Computed values

I4/m Ta4N5(100) on R-3m RbSmSe2(11-20) by r²SCAN+rVV10 (remark: this method failed a lab check: work of separation) => interfacial work of separation 1.09 J/m^2
orthorhombic NiSi(001) on top of tetragonal LaOCl(001) by r²SCAN+rVV10 (remark: this method failed a lab check: work of separation) => interfacial work of separation 0.381 J/m^2
Fm-3m ErAs(100) on P42/mnm V8N(100) by r²SCAN+rVV10 => interfacial work of separation 2.88 J/m^2, d_min (film–substrate) 2.50 Å, Φ(ErAs) − Φ(V8N) -0.757 eV
cubic SrTe(100) on top of B1 NaI(100) by r²SCAN+rVV10 => interfacial work of separation 0.565 J/m^2, d_min (film–substrate) 3.19 Å, interfacial dipole shift 0.148 eV
tetragonal WSi2(110) on top of orthorhombic SrBi2Ta2O9(100) by r²SCAN+rVV10 (remark: this method failed a lab check: work of separation) => interfacial work of separation 1.80 J/m^2
hexagonal Cr2AlC(0001) on top of monoclinic ZnSiO3(100) by r²SCAN+rVV10 (remark: this method failed a lab check: work of separation) => interfacial work of separation 1.99 J/m^2
tetragonal K2HgO2(110) on top of hexagonal GaS(0001) by r²SCAN+rVV10 => interfacial work of separation 0.244 J/m^2, d_min (film–substrate) 3.32 Å, interfacial dipole shift -0.193 eV
cubic K2O(111) on top of GaSe(0001) [P6_3/mmc] by r²SCAN+rVV10 => interfacial work of separation 0.271 J/m^2, d_min (film–substrate) 3.30 Å, interfacial dipole shift -1.87 eV